First-principles data

AgCdInP2S2Si (P-421m) was studied in Meep, on r2SCAN with the gap of HSE06, where its efficiency η of a metalens zone (λ = 633 nm) equals 80 %.